Task: estimate the r²SCAN+rVV10 result for the Pnma dicalcium silicide (100)/4H silicon carbide (10-10) interface.
Answer: interface separation energy 2.16 J/m^2, shortest distance across the interface 2.06 angstrom and dipole potential step across the interface -2.56 eV

Q: What does r²SCAN+rVV10 give for the P63/mmc niobium diselenide (0001)/Fddd titanium digermanide (111) interface?
A: The interface separation energy is 0.628 J/m^2, the shortest distance across the interface is 2.56 angstrom and the ΔΦ (NbSe2 relative to TiGe2) is 1.31 eV.

Q: What does r²SCAN+rVV10 give for Cmc21 Zn2PN3(100) on P-3m1 MgI2(0001)?
A: The interface separation energy is 0.37 J/m^2, the shortest distance across the interface is 2.98 angstrom and the dipole potential step across the interface is 0.74 eV.

Task: estimate the r²SCAN+rVV10 result for the I41/a strontium tungstate (001)/P-43m copper vanadium selenide (100) interface.
Answer: interface separation energy 0.475 J/m^2, shortest distance across the interface 2.02 angstrom and dipole potential step across the interface -0.0736 eV

Q: What does r²SCAN+rVV10 give for F-43m ZnS(110) on P-4m2 Si3Ge(112) [diamond structure (110)]?
A: The interface separation energy is 1.97 J/m^2, the shortest distance across the interface is 2.25 angstrom and the dipole potential step across the interface is -0.349 eV.

Q: What does r²SCAN+rVV10 give for the Pnma tin selenide (100)/F-43m gallium arsenide (111)B interface?
A: The interface separation energy is 0.705 J/m^2, the shortest distance across the interface is 2.35 angstrom and the dipole potential step across the interface is -0.534 eV.

Q: What does r²SCAN+rVV10 give for Cmcm HfGe2(010) on Pnma NiSi(001)?
A: The interface separation energy is 2.90 J/m^2, the shortest distance across the interface is 2.43 angstrom and the ΔΦ (HfGe2 relative to NiSi) is -0.770 eV.

Q: What does r²SCAN+rVV10 give for the P21/c arsenic triselenide (010)/P21/c hafnium oxide (10-1) interface?
A: The interface separation energy is 0.470 J/m^2, the shortest distance across the interface is 1.78 angstrom and the dipole potential step across the interface is 0.112 eV.